Calculated properties

At the DFT (r2SCAN) level, W$_{3}$CoB$_{4}$ (Pmm2, orthorhombic) shows a free-carrier plasma energy without interband screening of 4.12 eV, an unscreened plasma energy (minimum over polarisation directions) of 2.99 eV, a solar energy absorption of an opaque layer of 41 %, a daylight transmittance of a 10 nm film of 20 %, a spectral extent of optical hyperbolicity of 0.00 eV and an interband ε$_{2}$ averaged over 800–2500 nm of 46. At the DFT (r2SCAN) level, SrGaAl$_{3}$ (I4mm, tetragonal) shows a free-carrier plasma energy without interband screening of 4.18 eV, an unscreened plasma energy (minimum over polarisation directions) of 2.55 eV, a position of the lowest plasmon resonance of 13.10 eV, a solar energy absorption of an opaque layer of 41 %, a daylight transmittance of a 10 nm film of 14 % and a spectral extent of optical hyperbolicity of 0.20 eV. According to r²SCAN+rVV10, Ag$_{3}$HfS$_{4}$ (P$\bar{4}$3m, cubic) has a free-carrier plasma energy without interband screening of 1.94 eV, a position of the lowest plasmon resonance of 0.87 eV, a transparency window width above the plasmon energy of 0.38 eV, a solar energy absorption of an opaque layer of 81 %, a daylight transmittance of a 10 nm film of 93 % and an interband ε$_{2}$ averaged over 800–2500 nm of 1.1. According to DFT (r2SCAN), La$_{8}$Al$_{2}$Si (C2/m, monoclinic) has a free-carrier plasma energy without interband screening of 2.22 eV, an unscreened plasma energy (minimum over polarisation directions) of 1.84 eV, a position of the lowest plasmon resonance of 11.61 eV, a negative of the ratio of the real to the imaginary part of the permittivity at 633 nm of 0.28, a solar energy absorption of an opaque layer of 36 % and a daylight transmittance of a 10 nm film of 20 %. At the DFT (r2SCAN) level, CaW$_{2}$B$_{6}$ (Immm, orthorhombic) shows a free-carrier plasma energy without interband screening of 4.62 eV, an unscreened plasma energy (minimum over polarisation directions) of 4.11 eV, a position of the lowest plasmon resonance of 20.90 eV, a solar energy absorption of an opaque layer of 47 %, a daylight transmittance of a 10 nm film of 33 % and a spectral extent of optical hyperbolicity of 0.00 eV. At the DFT (r2SCAN) level, Zr$_{2}$TaMo (P4mm, tetragonal) shows a free-carrier plasma energy without interband screening of 5.03 eV, an unscreened plasma energy (minimum over polarisation directions) of 4.00 eV, a position of the lowest plasmon resonance of 13.26 eV, a solar energy absorption of an opaque layer of 37 %, a daylight transmittance of a 10 nm film of 20 % and a spectral extent of optical hyperbolicity of 0.00 eV. At the DFT (r2SCAN) level, CaSc$_{2}$Pd$_{4}$Ge$_{4}$ (Immm, orthorhombic) shows a free-carrier plasma energy without interband screening of 2.91 eV, an unscreened plasma energy (minimum over polarisation directions) of 2.28 eV, a position of the lowest plasmon resonance of 15.40 eV, a solar energy absorption of an opaque layer of 50 %, a daylight transmittance of a 10 nm film of 23 % and a spectral extent of optical hyperbolicity of 0.00 eV. According to DFT (r2SCAN), Zr3Pt3Zn2Al (Amm2) has a free-carrier plasma energy without interband screening of 3.58 eV, an unscreened plasma energy (minimum over polarisation directions) of 2.15 eV, a position of the lowest plasmon resonance of 14.90 eV, a solar energy absorption of an opaque layer of 44 %, a daylight transmittance of a 10 nm film of 19 % and a spectral extent of optical hyperbolicity of 0.00 eV. According to DFT (r2SCAN), Ba$_{3}$AuIn (Fmmm, orthorhombic) has a free-carrier plasma energy without interband screening of 2.42 eV, an unscreened plasma energy (minimum over polarisation directions) of 1.85 eV, a position of the lowest plasmon resonance of 8.65 eV, a negative of the ratio of the real to the imaginary part of the permittivity at 633 nm of 0.27, a solar energy absorption of an opaque layer of 45 % and a daylight transmittance of a 10 nm film of 41 %. At the DFT (r2SCAN) level, W$_{6}$MoCr (P4/mmm, tetragonal) shows a free-carrier plasma energy without interband screening of 5.96 eV, a position of the lowest plasmon resonance of 10.54 eV, a solar energy absorption of an opaque layer of 37 %, a daylight transmittance of a 10 nm film of 17 %, a spectral extent of optical hyperbolicity of 0.00 eV and an interband ε$_{2}$ averaged over 800–2500 nm of 44. According to DFT (r2SCAN), YPd5As2 (Immm) has a free-carrier plasma energy without interband screening of 3.16 eV, an unscreened plasma energy (minimum over polarisation directions) of 2.90 eV, a position of the lowest plasmon resonance of 14.64 eV, a negative of the ratio of the real to the imaginary part of the permittivity at 633 nm of 0.21, a solar energy absorption of an opaque layer of 44 % and a daylight transmittance of a 10 nm film of 35 %. At the DFT (r2SCAN) level, SrIrGa (C2/m) shows a free-carrier plasma energy without interband screening of 3.74 eV, an unscreened plasma energy (minimum over polarisation directions) of 2.26 eV, a position of the lowest plasmon resonance of 12.33 eV, a solar energy absorption of an opaque layer of 50 %, a daylight transmittance of a 10 nm film of 29 % and a spectral extent of optical hyperbolicity of 0.00 eV. According to DFT (r2SCAN), SrPtAgGa$_{2}$ (P4/nmm, tetragonal) has a free-carrier plasma energy without interband screening of 4.89 eV, an unscreened plasma energy (minimum over polarisation directions) of 3.99 eV, a position of the lowest plasmon resonance of 12.00 eV, a negative of the ratio of the real to the imaginary part of the permittivity at 633 nm of 0.79, a solar energy absorption of an opaque layer of 31 % and a daylight transmittance of a 10 nm film of 33 %. According to DFT (r2SCAN), Cu$_{3}$Pd$_{3}$Se$_{8}$ (R$\bar{3}$m, rhombohedral) has a free-carrier plasma energy without interband screening of 2.74 eV, a position of the lowest plasmon resonance of 18.75 eV, a negative of the ratio of the real to the imaginary part of the permittivity at 633 nm of 0.08, a solar energy absorption of an opaque layer of 44 %, a daylight transmittance of a 10 nm film of 25 % and a spectral extent of optical hyperbolicity of 0.00 eV. According to DFT (r2SCAN), LiPtBe4 (F-43m) has a free-carrier plasma energy without interband screening of 6.01 eV, a position of the lowest plasmon resonance of 20.01 eV, a solar energy absorption of an opaque layer of 44 %, a daylight transmittance of a 10 nm film of 44 % and an interband ε$_{2}$ averaged over 800–2500 nm of 14. At the DFT (r2SCAN) level, Ni3Ge2 (Pmma) shows a free-carrier plasma energy without interband screening of 4.18 eV, an unscreened plasma energy (minimum over polarisation directions) of 3.02 eV, a position of the lowest plasmon resonance of 18.42 eV, a negative of the ratio of the real to the imaginary part of the permittivity at 633 nm of 0.33, a solar energy absorption of an opaque layer of 41 % and a daylight transmittance of a 10 nm film of 33 %. According to DFT (r2SCAN), Mg$_{3}$Ag$_{4}$ (R$\bar{3}$, rhombohedral) has a free-carrier plasma energy without interband screening of 7.89 eV, an unscreened plasma energy (minimum over polarisation directions) of 7.83 eV, a position of the lowest plasmon resonance of 7.92 eV, a negative of the ratio of the real to the imaginary part of the permittivity at 633 nm of 1.5, a solar energy absorption of an opaque layer of 16 % and a daylight transmittance of a 10 nm film of 31 %. At the r²SCAN+rVV10 level, Au$_{3}$SnSb (P2$_{1}$/m, monoclinic) shows a free-carrier plasma energy without interband screening of 4.23 eV, an unscreened plasma energy (minimum over polarisation directions) of 3.39 eV, a position of the lowest plasmon resonance of 11.69 eV, a negative of the ratio of the real to the imaginary part of the permittivity at 633 nm of 0.12, a solar energy absorption of an opaque layer of 41 % and a daylight transmittance of a 10 nm film of 23 %. At the DFT (r2SCAN) level, Pd$_{5}$AgSi (P4/mmm, tetragonal) shows a free-carrier plasma energy without interband screening of 5.36 eV, an unscreened plasma energy (minimum over polarisation directions) of 4.67 eV, a negative of the ratio of the real to the imaginary part of the permittivity at 633 nm of 0.31, a solar energy absorption of an opaque layer of 37 %, a daylight transmittance of a 10 nm film of 27 % and a spectral extent of optical hyperbolicity of 0.00 eV. At the DFT (r2SCAN) level, Ca$_{2}$Ir$_{2}$GeSi (P4mm, tetragonal) shows a free-carrier plasma energy without interband screening of 3.62 eV, an unscreened plasma energy (minimum over polarisation directions) of 3.46 eV, a position of the lowest plasmon resonance of 14.76 eV, a solar energy absorption of an opaque layer of 53 %, a daylight transmittance of a 10 nm film of 32 % and a spectral extent of optical hyperbolicity of 0.00 eV. According to DFT (r2SCAN), Fe$_{4}$Rh$_{2}$Pd$_{3}$ (P$\bar{3}$m1, trigonal) has a free-carrier plasma energy without interband screening of 5.18 eV, an unscreened plasma energy (minimum over polarisation directions) of 5.12 eV, a negative of the ratio of the real to the imaginary part of the permittivity at 633 nm of 0.06, a solar energy absorption of an opaque layer of 38 %, a daylight transmittance of a 10 nm film of 17 % and a spectral extent of optical hyperbolicity of 0.00 eV. According to DFT (r2SCAN), SrMgAg$_{2}$Zn$_{2}$ (P$\bar{3}$m1, trigonal) has a free-carrier plasma energy without interband screening of 6.08 eV, an unscreened plasma energy (minimum over polarisation directions) of 3.95 eV, a position of the lowest plasmon resonance of 8.70 eV, a negative of the ratio of the real to the imaginary part of the permittivity at 633 nm of 1.2, a solar energy absorption of an opaque layer of 28 % and a daylight transmittance of a 10 nm film of 37 %. According to r²SCAN+rVV10, Sr2MgPd4Bi3 (P-4m2) has a free-carrier plasma energy without interband screening of 3.88 eV, an unscreened plasma energy (minimum over polarisation directions) of 2.94 eV, a position of the lowest plasmon resonance of 11.19 eV, a negative of the ratio of the real to the imaginary part of the permittivity at 633 nm of 0.47, a solar energy absorption of an opaque layer of 44 % and a daylight transmittance of a 10 nm film of 44 %. At the DFT (r2SCAN) level, MgPt$_{5}$Bi (P4/mmm, tetragonal) shows a free-carrier plasma energy without interband screening of 4.47 eV, a negative of the ratio of the real to the imaginary part of the permittivity at 633 nm of 0.29, a solar energy absorption of an opaque layer of 33 %, a daylight transmittance of a 10 nm film of 15 %, a spectral extent of optical hyperbolicity of 0.00 eV and an interband ε$_{2}$ averaged over 800–2500 nm of 53. At the DFT (r2SCAN) level, CrB-type HfAl (Cmcm) shows a free-carrier plasma energy without interband screening of 4.82 eV, an unscreened plasma energy (minimum over polarisation directions) of 3.55 eV, a position of the lowest plasmon resonance of 17.16 eV, a solar energy absorption of an opaque layer of 46 %, a daylight transmittance of a 10 nm film of 27 % and a spectral extent of optical hyperbolicity of 0.00 eV. According to DFT (r2SCAN), SrMg3Ir (P4/nmm) has a free-carrier plasma energy without interband screening of 4.44 eV, an unscreened plasma energy (minimum over polarisation directions) of 4.25 eV, a position of the lowest plasmon resonance of 9.46 eV, a solar energy absorption of an opaque layer of 51 %, a daylight transmittance of a 10 nm film of 32 % and a spectral extent of optical hyperbolicity of 0.00 eV. According to DFT (r2SCAN), Zr4Ni3Rh (Pmm2) has a free-carrier plasma energy without interband screening of 3.43 eV, an unscreened plasma energy (minimum over polarisation directions) of 3.08 eV, a position of the lowest plasmon resonance of 14.41 eV, a negative of the ratio of the real to the imaginary part of the permittivity at 633 nm of 0.06, a solar energy absorption of an opaque layer of 41 % and a daylight transmittance of a 10 nm film of 22 %. According to DFT (r2SCAN), ZrNi$_{2}$Pt (Cmcm, orthorhombic) has a free-carrier plasma energy without interband screening of 2.50 eV, an unscreened plasma energy (minimum over polarisation directions) of 2.12 eV, a position of the lowest plasmon resonance of 14.26 eV, a solar energy absorption of an opaque layer of 40 %, a daylight transmittance of a 10 nm film of 13 % and a spectral extent of optical hyperbolicity of 0.00 eV. At the DFT (r2SCAN) level, Sc$_{4}$CuAgGa$_{2}$ (R$\bar{3}$m, rhombohedral) shows a free-carrier plasma energy without interband screening of 3.36 eV, a position of the lowest plasmon resonance of 13.29 eV, a solar energy absorption of an opaque layer of 50 %, a daylight transmittance of a 10 nm film of 31 %, a spectral extent of optical hyperbolicity of 0.00 eV and an interband ε$_{2}$ averaged over 800–2500 nm of 26. At the DFT (r2SCAN) level, Ba$_{2}$AuGa$_{3}$Al$_{4}$ (P$\bar{4}$m2, tetragonal) shows a free-carrier plasma energy without interband screening of 4.00 eV, an unscreened plasma energy (minimum over polarisation directions) of 2.38 eV, a position of the lowest plasmon resonance of 11.92 eV, a solar energy absorption of an opaque layer of 41 %, a daylight transmittance of a 10 nm film of 18 % and a spectral extent of optical hyperbolicity of 0.00 eV. At the DFT (r2SCAN) level, Ba$_{4}$Au$_{3}$Ge (Pmm2, orthorhombic) shows a free-carrier plasma energy without interband screening of 2.63 eV, an unscreened plasma energy (minimum over polarisation directions) of 1.46 eV, a position of the lowest plasmon resonance of 7.36 eV, a negative of the ratio of the real to the imaginary part of the permittivity at 633 nm of 0.16, a solar energy absorption of an opaque layer of 52 % and a daylight transmittance of a 10 nm film of 46 %. At the DFT (r2SCAN) level, LaMg$_{11}$ (I4$_{1}$/amd, tetragonal) shows a free-carrier plasma energy without interband screening of 3.00 eV, an unscreened plasma energy (minimum over polarisation directions) of 2.94 eV, a position of the lowest plasmon resonance of 10.58 eV, a negative of the ratio of the real to the imaginary part of the permittivity at 633 nm of 1.1, a solar energy absorption of an opaque layer of 24 % and a daylight transmittance of a 10 nm film of 21 %.